Computed values

| Formula | Space group | Functional | Effective mass of electrons [m₀] |
|---|---|---|---|
| trigonal Cs3RbTe2O8 | #164 | DFT (r2SCAN) | 0.61 |
| α-Hf2O(PO4)2 | #12 | DFT (r2SCAN) | 1.80 |